DFT results

Within r2SCAN, hexagonal RuCoBa2O6 (space group P6_3/mmc, No. 194) is found to have a heat of formation of -2.0 eV atom⁻¹.
The H_{i} defect in orthorhombic zirconium trisulphide (ZrS3) (space group Cmcm, No. 63) was studied in r²SCAN+rVV10 with HSE06 band edges (remark: further charges may be stable), where its zero-phonon line for hole capture in charge state -1 equals 0.95 eV, its reorganization energy for hole capture by the q = -1 defect equals 0.47 eV, its classical hole capture barrier (q = -1) equals 0.12 eV and its PL peak position for radiative hole capture by the -1 charge state equals 0.48 eV.
orthorhombic Zn6AgCu5 (space group Cmmm, No. 65) was studied in r2SCAN, where its spectral extent of optical hyperbolicity equals 0.00 eV and its interband ε2 averaged over 800–2500 nm equals 4.4.
monoclinic Ga4Mg2Sr3 (space group C2/m, No. 12) was studied in r2SCAN, where its EFG tensor eigenvalue Vzz for Mg equals -0.80 ×10²¹ V/m², its EFG asymmetry (Mg) equals 0.62, its abs(CQ) for Mg equals 3.83 MHz and its highest-frequency Mg NQR line equals 1.08 MHz.